DFT results

PBE perturbation theory for the electronic part and Born charges, with r2SCAN-D4 force constants run on SiO2 zeolite TON with 12 bridging CH2 groups finished: static dielectric constant ε_s = 3.83